DFT results

## c-boron arsenide, carriers: electrons
PBEsol, with HSE06's band energies results
valley factor of the electrons: 8.0

## brookite titania, O_i center
HSE results
transition level above valence band (+3/+2): 0.80 eV
transition level below conduction band (+3/+2): 3.07 eV
transition level above valence band (+2/0): 1.28 eV
transition level below conduction band (+2/0): 2.59 eV
transition level above valence band (0/-2): 2.71 eV
transition level below conduction band (0/-2): 1.16 eV

## YMnPd6 [P4/mmm]
r²SCAN results
bulk modulus: 146 GPa

## Sr2NiPtZn6 [Fm-3m]
r²SCAN results
states at the Fermi level per eV per atom of its element (Sr 4d): 0.62
states at the Fermi level per eV per atom of its element (Ni 3d): 0.31
states at the Fermi level per eV per atom of its element (Pt 5d): 0.20
states at the Fermi level per eV per atom of its element (Zn 3d): 0.003

## KLiPuO3 [P21/m]
r²SCAN results
energy above hull: 44 meV/atom
cohesive energy: 4.99 eV/atom
density: 5.87 g/cm³
formation energy with spin-orbit coupling: -2.647 eV/atom

## BaSm2Ti4O12 [Pm]
BLYP results
lattice constant a: 12.431 Å
lattice constant b: 7.712 Å
lattice constant c: 23.425 Å
cell angle β: 91.12 degrees

## denningite-type MnTe2O5
r²SCAN+U results
density: 5.14 g/cm³
energy above competing phases: 3 meV/atom

## Zr6NiS2 [P-62m]
r²SCAN results
unscreened plasma energy of free electrons: 3.02 eV
least unscreened plasma energy over polarisations: 1.54 eV
lowest plasmon: 12.53 eV
plasmonic quality −ε1/ε2 at 633 nm: 0.03
sunlight absorbed by an opaque piece: 40 %
daylight through a 10 nm film: 21 %

## sodium hexafluoroantimonate(V) (NaSbF6) [Fm-3m]
r²SCAN results
shear modulus: 10.7 GPa
Young's modulus: 28.1 GPa
Poisson ratio: 0.32
density: 2.99 g/cm³
hydrostatic bulk modulus: 25.5 GPa
universal anisotropy index: 6.1

## Na5InS4 [P21/m], evaluated at temperature T = 300 K
r²SCAN results
lattice thermal conductivity: 0.91 W/(m K)
isotopically pure lattice thermal conductivity: 0.91 W/(m K)
lattice thermal conductivity in 100 nm grains: 0.83 W/(m K)
lattice thermal diffusivity: 0.55 mm²/s
isochoric heat capacity: 1.67 MJ/(m³ K)
heat capacity weighted anharmonic linewidth percent of frequency: 6.4

## SrSn2Se3 [Pmc21]
r²SCAN+rVV10 results
formation energy: -1.01 eV per atom

## Ta5Nb [Cmmm]
GGA-PBEsol results
lowest optical phonon at the zone centre (negative if imaginary): 81.90 cm⁻¹

## Sr4Pd3Zn [Pmm2]
r²SCAN results
remark: metallic, and in good metals electrons carry most of the heat
bulk over shear modulus: 2.13
longitudinal sound speed: 3.31 km/s
transverse sound speed: 1.78 km/s
mean sound speed: 1.99 km/s
Debye temperature: 194 K
minimum lattice thermal conductivity: 0.41 W/(m K)

## Tl2NdSmS4 [P2/m]
r²SCAN+rVV10 results
mean electron effective mass: 0.95 electron masses

## Sr2Pd6GaP [R-3m]
r²SCAN results
electrons per atom (filled shells, P 3p): 3.8
band centre from the Fermi level (filled shells, P 3p): -4.30 eV

## CuCdF5 [P-1]
HSE results
calculated band gap: 3.06 eV